DFT results

Compound, Symmetry, Theory, Result
Cd4Cu4S7Se, No. 156, r2SCAN+D4+SOC, unit-cell volume 336.7 Å³; number of formula units Z 1; volume per atom 21.04 Å³
Sr2Ca5Zn2As2Se6, P-3m1, r2SCAN+rVV10, unit-cell volume (Z = 1) 428.4 Å³
Ag6BiSbTe4Se4, P1, r2SCAN, unit-cell volume 488.9 Å³; number of formula units Z 1
PbCoMnF6, No. 146, HSE06, "unit-cell volume (hexagonal axes, 27 atoms) 416.6 Å³; volume per atom 15.43 Å³"
Sb (antimony), No. 148, r2SCAN, "unit-cell volume (hexagonal axes, 24 atoms) 766.5 Å³"
In5BiSe, No. 11, r2SCAN+rVV10, unit-cell volume 1585 Å³; number of formula units Z 8
InAl3P2As2, No. 25, PBE, unit-cell volume (8 atoms) 187.9 Å³
Co5Pd, No. 164, r2SCAN, unit-cell volume 69.89 Å³; number of formula units Z 1; volume per atom 11.65 Å³
In2B3P2Sb3, No. 44, PBEsol, unit-cell volume (Z = 2) 417.7 Å³
RuCo3NiSi10, No. 8, PET-OMat-S (machine-learned potential), unit-cell volume (30 atoms) 401.3 Å³
wurtzite GaP, P63mc, GFN1-xTB (tight binding), unit-cell volume (Z = 2) 90.15 Å³; volume per atom 22.54 Å³
Sc2Ge2Se5, P-3m1, rev-vdW-DF2, unit-cell volume (Z = 1) 211.2 Å³